Computed values

chalcopyrite InAgSe₂ was studied in PET-OMat-S (machine-learned potential), where its volume of the conventional unit cell (Z = 4) equals 463.7 Å³.
Within r²SCAN, FeGeF6 [R-3] is found to have a cell volume V (hexagonal axes) of 291.6 Å³ and a number of formula units Z of 3.
PtCu2 [C2/m] was studied in GGA-PBE, where its unit cell volume (Z = 4) equals 159.7 Å³.
Within CHGNet 0.3.0 (machine-learned potential), beta-Cu₂As₂O₇ is found to have a volume of the conventional unit cell (Z = 2) of 292.2 Å³ and a volume per atom of 13.28 Å³.
Within r²SCAN, hexagonal BaSb₂O₆ [No. 193] is found to have a unit-cell volume of 285.1 Å³ and a number of atoms in the cell of 18.
Within r²SCAN, tetragonal AlCo₂Li [No. 139] is found to have a unit cell volume (Z = 2) of 93.60 Å³.
monoclinic GeH₂Br₂ [No. 4] was studied in r2SCAN+D4, where its unit cell volume (Z = 4) equals 503.8 Å³.
cubic PdNi [No. 221] was studied in GGA-PBEsol, where its unit cell volume equals 25.33 Å³, its number of formula units Z equals 1 and its volume per atom equals 12.66 Å³.
orthorhombic Ni₃Ti [No. 59] was studied in r²SCAN, where its cell volume equals 91.88 Å³ and its number of formula units Z equals 2.
rhombohedral Zr₃Sb₂ [No. 166] was studied in GGA-PBEsol, where its unit-cell volume (hexagonal axes, 30 atoms) equals 721.4 Å³.
Within LDA, cubic AlB₃As₄ [No. 215] is found to have a cell volume V of 123.5 Å³ and a number of atoms in the cell of 8.
Within MACE-MPA-0 (machine-learned potential), simple cubic Sb is found to have a cell volume of 29.97 Å³ and a number of atoms in the cell of 1.
monoclinic InLuI₆ [No. 5] was studied in r2SCAN+D3(BJ), where its volume of the conventional unit cell (Z = 2) equals 652.3 Å³ and its volume per atom equals 40.77 Å³.
Within PBE+D3(BJ), trigonal MoSTe [No. 164] is found to have a unit-cell volume of 122.7 Å³ and a number of atoms in the cell of 6.
Within SevenNet-0+D3(BJ) (machine-learned potential), HfZr3O8 [I-42m] is found to have a volume of the unit cell (24 atoms) of 272.7 Å³.
tetragonal RhNb₂Zr₂ [No. 139] was studied in r²SCAN, where its unit cell volume equals 186.8 Å³, its number of formula units Z equals 2 and its volume per atom equals 18.68 Å³.